formula, symmetry, functional, a-axis thermal pressure coefficient at 300 K [MPa/K], compressive thermal stress along b per unit temperature rise in a fixed cell at 300 K [MPa/K], c-axis thermal pressure coefficient at 300 K [MPa/K]
TiAs, P63/mmc, r2SCAN meta-GGA, 3.6, 3.6, 3.5